{"compound": "KAuIn3", "space_group": "I4mm", "method": "r²SCAN", "electrons per atom (filled shells, K 3p)": 6.0, "band centre from the Fermi level (filled shells, K 3p) [eV]": -14.69, "electrons per atom (filled shells, Au 5d)": 9.6, "band centre from the Fermi level (filled shells, Au 5d) [eV]": -4.70, "electrons per atom (filled shells, In 5s)": 1.3, "band centre from the Fermi level (filled shells, In 5s) [eV]": -5.24}
{"compound": "MnSrB2O5", "space_group": "Pbca", "method": "r²SCAN+U", "electrons per atom (filled shells, Mn 3d)": 5.2, "band centre from the valence band top (filled shells, Mn 3d) [eV]": -2.10, "electrons per atom (filled shells, B 2p)": 1.1, "band centre from the valence band top (filled shells, B 2p) [eV]": -5.67, "electrons per atom (filled shells, O 2p)": 5.1, "band centre from the valence band top (filled shells, O 2p) [eV]": -3.88}